Computed values

* cristobalite-like GeSe2 (space group I-42d), arsenic at the germanium position: r2SCAN+rVV10 with HSE06 band edges PL FWHM (300 K, electron capture, initial charge 0) 0.37 eV
* Ag2NiGeS4 (space group P1): r²SCAN magnetization M 0.0 Bohr magnetons per atom
* PbZn3SSe3 (space group Pmm2), in the unit cell of PbCd3SSe3: GGA-PBEsol (remark: doubtful) mean high-frequency relative permittivity 7.762, directionally averaged long-wavelength refractive index 2.786
* SrNiF6 (space group R-3m), yttrium at the strontium position: HSE (remark: further charges may be stable) ε(+/0) − Ev 2.25 eV, Ec − ε(+/0) 1.68 eV
* CsTl2CdF5 (space group Immm): HSE calculated minimum vertical gap between the valence and conduction bands 4.57 eV, calculated energy gap including spin-orbit interaction 4.42 eV, calculated minimum direct band gap with spin-orbit coupling 4.42 eV
* RhIr5 (space group Cmmm): r²SCAN electronic density of states N(EF) with SO coupling 0.88 per eV per atom, atomization energy per atom with SOC 6.22 eV/atom
* ThCo3 (space group R-3m): r²SCAN average QTAIM charge of Th 1.30 e, average QTAIM charge of Co -0.43 e
* LiPd2 (space group Fd-3m): r²SCAN calculated bandgap 0.0 eV
* YbMnF6 (space group P-1): r2SCAN+U magnetization M 0.4 Bohr magnetons per atom
* a-Be2Nd2O5/GaN interface: r2SCAN with hybrid band edges (remark: a learned potential made the glass; this method failed a lab check: barrier for electrons; 4f levels left out) conduction band offset (CBO, Be2Nd2O5 minus GaN) 1.616 eV
* BeHg3S2Te2 (space group Cm): r2SCAN+D3(BJ) calculated bandgap 0.0 eV
* Al2SiSe (space group I-42d): r²SCAN dimensionless Fröhlich coupling strength for electrons 0.342, electron polaron binding energy Ep 14 meV, polaron-renormalized electron effective mass 0.49 m_0, Fröhlich α (holes) 0.411, hole polaron stabilization energy 17 meV, m* (hole polaron) 0.62 m_0
* AcCdSbO (space group P4/nmm): r²SCAN energy separation between the two highest valence bands 0.00 eV
* Pb3Mg2S5 (space group C2/m): SevenNet-l3i5 (machine-learned potential) volume per atom 24 A^3/atom
* TcIn (space group I4/mmm): r2SCAN with the coupling to phonons r2SCAN electronic specific heat coefficient γ, including any spin-orbit correction 2.80 mJ/(mol K²)
* HfTiO4 (space group I-4m2): HSE crystallographic density Dx 6.399 g cm⁻³, ⟨dNN⟩ 1.974 Å, cell length a 3.871 Å; vs measured: HfTiO4 (Pbcn): density 7.21 g/cm³